Simulation summary

We ran DFT (r2SCAN) on La4NiPd3 (Pmm2) and found that its energy above the hull (EAH) is 10 meV per atom, its cohesive energy is 4.77 eV per atom, its electronic density of states at the Fermi level N(E_F) is 0.70 per eV per atom, its Sommerfeld parameter γ from the bare DOS at E_F is 13.28 mJ/(mol K²) and its crystal density is 7.78 g/cc.
We ran r2SCAN+U on CaMn3O(PO4)3 (P2_1/m) and found that its vibrational entropy at 50 K is 20 J/(mol K), its vibrational entropy at 100 K is 80 J/(mol K), its vibrational entropy at 200 K is 214 J/(mol K), its vibrational entropy at 298 K is 332 J/(mol K), its vibrational entropy at 600 K is 604 J/(mol K) and its vibrational entropy at 1000 K is 836 J/(mol K).
When Hf4AlP (I422) is calculated with DFT (r2SCAN), the energy above the hull (EAH) is 0.0 meV per atom, the cohesive energy is 6.16 eV per atom, the electronic density of states at the Fermi level N(E_F) is 0.34 per eV per atom, the Sommerfeld parameter γ from the bare DOS at E_F is 4.80 mJ/(mol K²), the crystal density is 11.39 g/cc and the ΔH_f (incl. SOC) is -0.755 eV per atom.
We ran DFT (r2SCAN) on Y2Pt2In3 (C2/m) and found that its energy above the hull (EAH) is 76 meV per atom, its cohesive energy is 4.74 eV per atom, its electronic density of states at the Fermi level N(E_F) is 0.71 per eV per atom, its Sommerfeld parameter γ from the bare DOS at E_F is 11.76 mJ/(mol K²), its crystal density is 9.77 g/cc and its ΔH_f (incl. SOC) is -0.902 eV per atom.
When ZrZnAl (Imma) is calculated with DFT (r2SCAN), the energy above the hull (EAH) is 0.0 meV per atom, the cohesive energy is 4.10 eV per atom, the electronic density of states at the Fermi level N(E_F) is 0.48 per eV per atom, the Sommerfeld parameter γ from the bare DOS at E_F is 3.36 mJ/(mol K²) and the crystal density is 5.97 g/cc.
When Cu2CrS4 (I-42m) is calculated with r2SCAN+rVV10, the vibrational entropy at 50 K is 21.0 J/(mol K), the vibrational entropy at 100 K is 59.5 J/(mol K), the vibrational entropy at 200 K is 133.0 J/(mol K), the vibrational entropy at 298 K is 189.7 J/(mol K), the vibrational entropy at 600 K is 302.4 J/(mol K) and the vibrational entropy at 1000 K is 389.9 J/(mol K).
When RuCo4Ni3 (Pmm2) is calculated with PBEsol+DMFT, the Sommerfeld coefficient γ is 112.32 mJ/(mol K²).
We ran DFT (r2SCAN) on langasite-type La3Ga5HfO14 and found that its molar heat capacity at constant volume at 50 K is 87 J/(mol K), its molar heat capacity at constant volume at 100 K is 207 J/(mol K), its molar heat capacity at constant volume at 200 K is 361 J/(mol K), its molar heat capacity at constant volume at 298 K is 444 J/(mol K), its molar heat capacity at constant volume at 600 K is 534 J/(mol K) and its molar heat capacity at constant volume at 1000 K is 559 J/(mol K).
When TaNb (I4_1/amd) is calculated with PBEsol+DMFT, the Sommerfeld coefficient γ is 6.970 mJ/(mol K²). In experiments on Nb0.5Ta0.5 (alloy, Im-3m), the Sommerfeld coefficient is 6.53 mJ/(mol K²).
When MgScRhPt (P4/nmm) is calculated with PBEsol+DMFT, the Sommerfeld coefficient γ is 3.832 mJ/(mol K²).
We ran a learned potential, harmonic, on a structure that the potential relaxed and DFT didn't on Sc7In24SbS48 (R3) (element: Sb) and found that its MLIP ratio of the top to the bottom of the first phonon gap (1 if gapless) is 1, its zero-point vibrational energy (ZPVE) from a machine-learning interatomic potential is 37.3 meV per atom, its vibrational entropy at 298 K from a machine-learning potential is 2456 J/(mol K), its average vibrational frequency of Sb from a machine-learning potential is 111 cm^-1 and its √⟨u²⟩ per Cartesian direction for Sb at T = 298 K (machine-learned force field) is 0.107 angstrom.
When cubic Laves phase TiCo2 is calculated with DFT (r2SCAN), the molar heat capacity at constant volume at 50 K is 14.1 J/(mol K), the molar heat capacity at constant volume at 100 K is 40.2 J/(mol K), the molar heat capacity at constant volume at 200 K is 62.4 J/(mol K), the molar heat capacity at constant volume at 298 K is 68.7 J/(mol K), the molar heat capacity at constant volume at 600 K is 73.2 J/(mol K) and the molar heat capacity at constant volume at 1000 K is 74.1 J/(mol K).
When RuCo3Ni (Imm2) is calculated with PBEsol+DMFT, the Sommerfeld coefficient γ is 50.15 mJ/(mol K²).
When Hf3Ti2In (Cmmm) is calculated with PBEsol+DMFT, the Sommerfeld coefficient γ is 19.644 mJ/(mol K²).
When SrTiNiAs2 (I-4m2) is calculated with PBEsol+DMFT, the Sommerfeld coefficient γ is 1.200 mJ/(mol K²).
We ran DFT (r2SCAN) on Li4Au3F12 (Im-3) and found that its energy above the hull (EAH) is 50 meV per atom, its cohesive energy is 3.44 eV per atom, its electronic density of states at the Fermi level N(E_F) is 0.80 per eV per atom, its Sommerfeld parameter γ from the bare DOS at E_F is 35.7 mJ/(mol K²), its crystal density is 6.19 g/cc and its ΔH_f (incl. SOC) is -2.023 eV per atom.